Computed values

| Crystal | Symmetry | System | experiment | Functional | Remark | Result |
|---|---|---|---|---|---|---|
| BaAu2SiS4 | I222 | - | - | hybrid DFT (HSE06) | - | theoretical E_gap 1.84 eV |
| CuSe2O5 (copper(II) diselenite) | No. 60 | - | - | DFT (r2SCAN) | - | total magnetic moment per atom 0.00 μB/atom |
| Ag3InGa8Se14 | Cm | - | - | r²SCAN+rVV10 | - | convex hull distance ΔE_hull 5 meV/atom; atomization energy per atom 3.46 eV atom⁻¹; mass density 5.36 g/cm^3 |
| Ba3(BO3)P | P63/mmc | Be on B's site | - | hybrid DFT (HSE06) | - | (0/−1) level relative to the valence band maximum 0.05 eV; (0/−1) level's depth below the conduction band minimum 2.22 eV |
| Mg2AsN3 | Cmc21 | Mo on As's site | - | r²SCAN with HSE06 band edges | - | unpaired electron count at charge +1 0.00; unpaired electron count at charge 0 1; unpaired electron count at charge -1 0.00 |
| FeAgF5 | No. 15 | - | - | r²SCAN+U shifted to the HSE06 gap | - | index of refraction at 589 nm for light polarized 42° from the c-axis 1.56; index of refraction at 16° to the a-axis for a wavelength of 589 nm 1.77; refractive index along the b axis at 589 nm 1.97 |
| MoW2NbS8 | No. 25 | shear strain of +1.2% between the [001] and [100] directions | - | r²SCAN+D3(BJ) | - | near-Fermi-level density of states (DOS, window half-width ≈ 0.4 eV) 0.264 states/eV per atom; strain-induced change in total energy 0.696 meV/atom; shear stress component 1.034 GPa |
| PtGeSe4 | No. 12 | - | - | r²SCAN + spin-orbit coupling | The undoped crystal's own electrons and holes change the coefficient by 10 μV/K or more up to 10¹⁸ per cm³ at 600 K and up to 10¹⁹ at 900 K, and the second set's often at heavier doping and lower temperature too. Those values hang on the gap, and on giving electrons and holes the same relaxation time. r2SCAN usually makes a gap too narrow. HSE06 gives these bands a gap of 0.94 eV | intrinsic thermopower at 600 K 116 μV K⁻¹; intrinsic thermopower at 900 K 89 μV K⁻¹ |
| PbAlPd2 | No. 14 | - | - | DFT (r2SCAN) | - | formation energy from the elements -0.52 eV atom⁻¹ |
| CuYSeS | No. 156 | hole-type charge carriers | - | r²SCAN + spin-orbit coupling | - | thermoelectric power at 300 K and a carrier density of 1e+18 cm⁻³ 498 μV K⁻¹; thermoelectric power at 300 K and a carrier density of 1e+19 cm⁻³ 306 μV K⁻¹; thermoelectric power at 300 K and a carrier density of 1e+20 cm⁻³ 143 μV K⁻¹; thermoelectric power at 300 K and a carrier density of 1e+21 cm⁻³ 58 μV K⁻¹ |
| Fe5Co3 | Im-3m | - | - | DFT (r2SCAN) | - | unscreened Drude plasma energy 6.07 eV; energy of the lowest-lying plasmon 6.96 eV; negative of the ratio of the real to the imaginary part of the permittivity at 633 nm 0.03; solar absorptance αs (opaque) 38 %; luminous transmittance T_lum for a 10 nm thin film 24 %; average imaginary part of the interband relative permittivity (800–2500 nm) 29 |
| CoAg5 | P4/mmm | - | - | DFT (r2SCAN) | - | lowest zone-center optical phonon frequency (negative if imaginary) 54.35 1/cm |
| Ag2SbAlSe4 | No. 82 | - | - | r²SCAN+D3(BJ)-ATM | - | one-third of the trace of the high-frequency dielectric tensor 8.417; n_avg (long-wavelength limit, mean over directions) 2.901 |
| double perovskite TaScCa2O6 | - | CB electrons | - | r²SCAN + spin-orbit coupling | - | highest power factor normalised by the relaxation time at 300 K 17 ×10¹⁰ W/(m K² s); highest power factor normalised by the relaxation time at 600 K 45 ×10¹⁰ W/(m K² s); highest power factor normalised by the relaxation time at 900 K 70 ×10¹⁰ W/(m K² s) |
| IrNp3Rb2O12 | No. 1 | - | - | r²SCAN+U | - | first-neighbor distance r(Ir–O) 1.94 Å; first-neighbor distance r(Np–O) 1.96 Å; first-neighbor distance r(Rb–O) 2.98 Å |
| HgSn2Cd2Te5 | No. 2 | ordered, space group P-1, 56% unlike pairs | - | PET-OMAD-S (machine-learned potential) | - | volume per atom 28.3 Å³ per atom |
| (10-10)-oriented Zr2Sc6O surface | No. 164 | - | - | DFT (r2SCAN) | - | work function φ 3.45 eV |
| TaNi9Ge2 | P4/mmm | - | - | DFT (r2SCAN) | - | first-neighbor distance r(Ni–Ge) 2.48 Å; nearest-neighbour spacing d(Ni–Ni) 2.50 Å; first-neighbor distance r(Ta–Ni) 2.53 Å |
| CsLiAg2Cl4 | I-42m | - | - | hybrid DFT (HSE06) | - | theoretical E_gap 3.20 eV |
| Co4PrB | No. 191 | - | - | DFT (r2SCAN) | - | Fermi-level DOS projected onto Pr 5d orbitals (per eV per Pr atom) 0.33; Fermi-level DOS projected onto Co 3d orbitals (per eV per Co atom) 0.56; Fermi-level DOS projected onto B 2p orbitals (per eV per B atom) 0.20 |
| InP (indium monophosphide) | - | lattice parameters and atomic positions from r2SCAN+rVV10 | refractive index = 3.17 (at 1500 nm) | r²SCAN+rVV10 with independent particles and r²SCAN+rVV10's gap | at long wavelengths | refractive index n 3.14; birefringence δ 0.000 |
| RhRuYAs2 | No. 119 | - | - | hybrid DFT (HSE06) | - | near-Fermi-level density of states (DOS, window half-width ≈ 0.2 eV) 0.300 states/eV per atom; G_VRH 77.08 GPa; Young's modulus (Voigt–Reuss–Hill average) 199.2 GPa; C11 273.5 GPa; C12 106.5 GPa; C13 107.6 GPa |
| F-43m CuI(111)A/P63mc CdSe(10-10) interface | - | - | - | r²SCAN+rVV10 with HSE06 band edges | - | VBO (CuI − CdSe) 0.506 eV; CBO (CuI − CdSe) 1.60 eV |
| trigonal Te | P3121 | interstitial Te | - | r²SCAN+rVV10 with HSE06 band edges | - | zero-phonon line for hole capture in charge state +1 0.39 eV; lattice relaxation energy for hole capture by the +1 charge state 0.25 eV |